DFT results

When CaSbO₃ [R3, rhombohedral] is calculated with r²SCAN shifted to the HSE06 gap, the refractive index at long wavelengths is 2.06, the electronic permittivity is 4.25, the refractive index at 589 nm is 2.13, the birefringence at long wavelengths is 0.098, the birefringence at 589 nm is 0.104 and the Abbe number is 19.
We ran r2SCAN meta-GGA on ε-Ti2N [P42/mnm] (at 300 K) and found that its median free path (heat carriers) is 81 nm, its median speed (heat carriers) is 4.0 km/s and its median lifetime (heat carriers) is 21 ps.
We ran PBEsol+DMFT on HfMoWN₃ [Imm2, orthorhombic] (pressurized to 5 GPa) and found that its largest lasting moment of a d shell in the paramagnet is 0.150 μB, its largest instantaneous moment of a d shell is 1.675 μB and its mass enhancement of the quasiparticles is 1.085.
When ScZrP2 [R-3m] is calculated with N12, the formation energy is -1.5 eV per atom.
We ran r2SCAN meta-GGA on CaGaSbO₅ [C2/c, monoclinic] and found that its electronic permittivity is 3.49, its ionic permittivity is 8.44, its refractive index is 1.87, its birefringence is 0.043, its reflectance below the gap is 0.092 and its electronic polarisability is 11.1 Å³ per formula unit.
We ran r2SCAN meta-GGA on epsilon-Lu₂S₃ and found that its electron density of states mass is 6.2 m_e, its effective density of conduction states at 300 K is 3.9e+20 per cm³, its distance to the next conduction band is 0.00 eV, its hole mass is 1.0 m_e, its hole density of states mass is 1.2 m_e and its effective density of valence states at 300 K is 3.2e+19 per cm³.
When FeMoO₄F [C2/c, monoclinic] is calculated with r²SCAN+U, the field gradient Vzz (F) is 11.8 ×10²¹ V/m² and the field gradient's asymmetry (F) is 0.14.
We ran r²SCAN+rVV10 on Rb₂GdYTe₄ [P3̄m1, trigonal] and found that its distance to the next valence band of its spin is 0.00 eV.